Simulation summary

crystal & symmetry & case & functional & frequency below which heat is carried in 100 nm grains (50%) [cm-1] & frequency below which heat is carried in 100 nm grains (90%) [cm-1] \\
\hline
CaMg$_{2}$F$_{6}$ & C2/m & temp. 300 K & r2SCAN & 98 & 331 \\
Mg$_{3}$MnTe$_{4}$ & P-4m2 & temp. 300 K & r²SCAN+rVV10 & 47 & 84 \\
HfSnS$_{3}$ & Pnma & temp. 600 K & r²SCAN+rVV10 & 57 & 122 \\
Rb$_{2}$PbThSe$_{4}$ & P2/m & temp. 300 K & r²SCAN+rVV10 & 38 & 104 \\
BiGaTe & Pm & temp. 300 K & r²SCAN+rVV10 & 39 & 82 \\
ScGaO$_{3}$ & R-3 & temp. 600 K & r2SCAN & 108 & 294 \\
K$_{3}$SmGa$_{3}$B$_{12}$S$_{12}$I & P6$_{3}$22 & temp. 300 K & r2SCAN & 57 & 192 \\
NiGa2O4 & P4122 & at 300 K & r²SCAN+U & 106 & 242 \\
ZnTi(BO$_{3}$)$_{2}$ & P2$_{1}$/c & temp. 300 K & r2SCAN & 111 & 357 \\
MgAgP & F-43m & temp. 300 K & r2SCAN & 49 & 187 \\
Na2Mg2P3O9N & P213 & at 600 K & r2SCAN & 54 & 188 \\
CdUO4 & Cmmm & at 300 K & r2SCAN & 72 & 330 \\